{"formula": "NaHS3", "sg": "P21", "xc": "DFT-r2SCAN", "principal component of the electric field gradient at the sodium site [×10²¹ V/m²]": -0.49, "asymmetry parameter of the electric field gradient at Na": 0.79, "magnitude of the Na quadrupole coupling constant [MHz]": 1.23, "maximum sodium nuclear quadrupole resonance (NQR) frequency [MHz]": 0.678, "principal component of the electric field gradient at the hydrogen site [×10²¹ V/m²]": 1.22, "asymmetry parameter of the electric field gradient at H": 0.19}
{"formula": "tetragonal ZnIrSc2", "sg": "No. 123", "xc": "DFT-r2SCAN", "principal component of the electric field gradient at the scandium site [×10²¹ V/m²]": -0.34, "asymmetry parameter of the electric field gradient at Sc": 0.00, "magnitude of the Sc quadrupole coupling constant [MHz]": 1.80, "maximum scandium nuclear quadrupole resonance (NQR) frequency [MHz]": 0.386, "principal component of the electric field gradient at the zinc site [×10²¹ V/m²]": 2.18, "asymmetry parameter of the electric field gradient at Zn": 0.00}
{"formula": "Cs3KPb4", "sg": "Cmcm", "xc": "DFT-r2SCAN", "principal component of the electric field gradient at the potassium site [×10²¹ V/m²]": -4.35, "asymmetry parameter of the electric field gradient at K": 0.17, "magnitude of the K quadrupole coupling constant [MHz]": 6.35, "maximum potassium nuclear quadrupole resonance (NQR) frequency [MHz]": 3.19}
{"formula": "ReO3-type UO3", "xc": "DFT-r2SCAN", "principal component of the electric field gradient at the uranium site [×10²¹ V/m²]": 0.00, "principal component of the electric field gradient at the oxygen site [×10²¹ V/m²]": 3.90, "asymmetry parameter of the electric field gradient at O": 0.00, "magnitude of the O quadrupole coupling constant [MHz]": 2.41, "maximum oxygen nuclear quadrupole resonance (NQR) frequency [MHz]": 0.724}
{"formula": "Sr2Ir3CuSn4", "sg": "P-4m2", "xc": "DFT-r2SCAN", "principal component of the electric field gradient at the strontium site [×10²¹ V/m²]": 2.76, "asymmetry parameter of the electric field gradient at Sr": 0.63, "magnitude of the Sr quadrupole coupling constant [MHz]": 20.4, "maximum strontium nuclear quadrupole resonance (NQR) frequency [MHz]": 3.29, "principal component of the electric field gradient at the copper site [×10²¹ V/m²]": 2.94, "asymmetry parameter of the electric field gradient at Cu": 0.00}
{"formula": "triclinic SnAu4Ag5", "sg": "No. 2", "xc": "DFT-r2SCAN", "principal component of the electric field gradient at the tin site [×10²¹ V/m²]": 3.23, "asymmetry parameter of the electric field gradient at Sn": 0.72}
{"formula": "cubic Ru2Gd2O7", "sg": "No. 227", "xc": "DFT-r2SCAN", "principal component of the electric field gradient at the gadolinium site [×10²¹ V/m²]": -23.9, "asymmetry parameter of the electric field gradient at Gd": 0.07, "magnitude of the Gd quadrupole coupling constant [MHz]": 733, "maximum gadolinium nuclear quadrupole resonance (NQR) frequency [MHz]": 367, "principal component of the electric field gradient at the ruthenium site [×10²¹ V/m²]": -16.4, "asymmetry parameter of the electric field gradient at Ru": 0.07}
{"formula": "tetragonal Bi2TlMg2Rb", "sg": "No. 99", "xc": "r2SCAN+rVV10", "principal component of the electric field gradient at the rubidium site [×10²¹ V/m²]": -0.66, "asymmetry parameter of the electric field gradient at Rb": 0.00, "magnitude of the Rb quadrupole coupling constant [MHz]": 2.12, "maximum rubidium nuclear quadrupole resonance (NQR) frequency [MHz]": 1.06, "principal component of the electric field gradient at the magnesium site [×10²¹ V/m²]": -0.45, "asymmetry parameter of the electric field gradient at Mg": 0.16}
{"formula": "orthorhombic TaTe2", "sg": "No. 42", "xc": "r2SCAN+rVV10", "principal component of the electric field gradient at the tantalum site [×10²¹ V/m²]": -20.0, "asymmetry parameter of the electric field gradient at Ta": 0.07, "magnitude of the Ta quadrupole coupling constant [MHz]": 1532, "maximum tantalum nuclear quadrupole resonance (NQR) frequency [MHz]": 328, "principal component of the electric field gradient at the tellurium site [×10²¹ V/m²]": -11.8, "asymmetry parameter of the electric field gradient at Te": 0.08}
{"formula": "triclinic Au5Pd4Ti", "sg": "No. 2", "xc": "DFT-r2SCAN", "principal component of the electric field gradient at the titanium site [×10²¹ V/m²]": 1.29, "asymmetry parameter of the electric field gradient at Ti": 0.42, "magnitude of the Ti quadrupole coupling constant [MHz]": 7.72, "maximum titanium nuclear quadrupole resonance (NQR) frequency [MHz]": 1.62}
{"formula": "monoclinic Pd5P2", "sg": "No. 15", "xc": "DFT-r2SCAN", "principal component of the electric field gradient at the phosphorus site [×10²¹ V/m²]": 1.91, "asymmetry parameter of the electric field gradient at P": 0.37}
{"formula": "tetragonal Al2BiS4", "sg": "No. 126", "xc": "DFT-r2SCAN", "principal component of the electric field gradient at the bismuth site [×10²¹ V/m²]": -107, "asymmetry parameter of the electric field gradient at Bi": 0.00, "magnitude of the Bi quadrupole coupling constant [MHz]": 1095, "maximum bismuth nuclear quadrupole resonance (NQR) frequency [MHz]": 182, "principal component of the electric field gradient at the sulfur site [×10²¹ V/m²]": -3.96, "asymmetry parameter of the electric field gradient at S": 0.29}